Computed values

Q: What does r²SCAN+rVV10 give for Pb3GeS4 [#139]?
A: The total magnetization is 0.00 μB per formula unit.

Task: estimate the r²SCAN result for HoMgIn [P-62m] (remark: 4f moments left out).
Answer: total magnetization 0.00 μB per formula unit

Q: What does LDA give for MoPI [#187] (remark: another spin order may be lower)?
A: The total magnetization is 0.92 μB per formula unit.

Task: estimate the r²SCAN+U result for Fe2NiO4 [#46].
Answer: total magnetization 8.00 μB per formula unit